At the PET-OMAD-S (machine-learned potential) level, half-Heusler TiIrSb [F-43m] shows a frequency of the lowest Γ-point optical mode (negative values denote imaginary frequencies) of 181.1 cm⁻¹, a coefficient of linear expansion at 300 K averaged over the three principal axes of 2.362 ppm/°C, a mean Gruneisen parameter ⟨γ⟩ (300 K) of 0.577, a heat capacity Cp at 300 K of 70.38 J/(mol K) and an entropy at 298.15 K of 100.20 J/(mol K).
According to PET-OMAD-S (machine-learned potential), Pt1 Si1 Ti1 [Pnma, orthorhombic] has a frequency of the lowest Γ-point optical mode (negative values denote imaginary frequencies) of 78.77 cm⁻¹, a coefficient of linear expansion at 300 K averaged over the three principal axes of 8.734 ppm/°C, a mean Gruneisen parameter ⟨γ⟩ (300 K) of 1.933, a heat capacity Cp at 300 K of 67.56 J/(mol K) and an entropy at 298.15 K of 82.35 J/(mol K).
According to PET-OMAD-S (machine-learned potential), half-Heusler TiPtGe has a frequency of the lowest Γ-point optical mode (negative values denote imaginary frequencies) of 199.0 cm⁻¹, a coefficient of linear expansion at 300 K averaged over the three principal axes of 7.400 ppm/°C, a mean Gruneisen parameter ⟨γ⟩ (300 K) of 1.566, a heat capacity Cp at 300 K of 70.14 J/(mol K) and an entropy at 298.15 K of 93.03 J/(mol K).
According to PET-OMAD-S (machine-learned potential), 2H-silver indium oxide (AgInO2) has a frequency of the lowest Γ-point optical mode (negative values denote imaginary frequencies) of 26.96 cm⁻¹, a coefficient of linear expansion at 300 K averaged over the three principal axes of 7.112 ppm/°C, a basal-plane linear expansion coefficient α⊥ at 300 K of 10.19 ppm/°C, a linear thermal expansion coefficient parallel to the c axis at 300 K of 0.952 ppm/°C, a mean Gruneisen parameter ⟨γ⟩ (300 K) of 1.050 and a heat capacity Cp at 300 K of 83.28 J/(mol K).
According to PET-OMAD-S (machine-learned potential), ordered Cd0.5Zn0.5Te [R3m, rhombohedral] has a frequency of the lowest Γ-point optical mode (negative values denote imaginary frequencies) of 36.00 cm⁻¹, a coefficient of linear expansion at 300 K averaged over the three principal axes of 6.907 ppm/°C, a mean Gruneisen parameter ⟨γ⟩ (300 K) of 0.676, a heat capacity Cp at 300 K of 48.62 J/(mol K) and an entropy at 298.15 K of 87.72 J/(mol K).
At the PET-OMAD-S (machine-learned potential) level, hcp rhenium (Re) (at 4 GPa) shows a frequency of the lowest Γ-point optical mode (negative values denote imaginary frequencies) of 116.5 cm⁻¹, a coefficient of linear expansion at 300 K averaged over the three principal axes of 8.178 ppm/°C, a basal-plane linear expansion coefficient α⊥ at 300 K of 5.919 ppm/°C, a linear thermal expansion coefficient parallel to the c axis at 300 K of 12.70 ppm/°C, a mean Gruneisen parameter ⟨γ⟩ (300 K) of 3.032 and a heat capacity Cp at 300 K of 24.58 J/(mol K). Experimentally, Re (P63/mmc) at ambient pressure has a linear thermal expansion coefficient of 6.25 10⁻⁶/K (along c, 293 to 1200 K) and a Grüneisen parameter of 2.44. Experimentally, Re (hcp (A3), P63/mmc) at ambient pressure has a linear thermal expansion coefficient of 6.7 10⁻⁶/K (in the basal plane, 293 to 773 K). Experimentally, Re (hcp, P63/mmc) at ambient pressure has a linear thermal expansion coefficient of 6.6 10⁻⁶/K (293 to 373 K) and a heat capacity of 25.7 J/(mol K) (293 K).